Computed values

Compound  Symmetry  Theory  Rigidity modulus [GPa]  Modulus of elasticity [GPa]
Y5Sb4Te  Immm  r²SCAN+rVV10  42  104